First-principles data

r2SCAN+rVV10 run on Y2Zr2O4NI3 in P21/m finished: unit cell volume = 494.2 Å³, number of formula units Z = 2
vdW-DF run on ZnSiBi2 in P4/mmm finished: conventional cell volume (4 atoms) = 109.5 Å³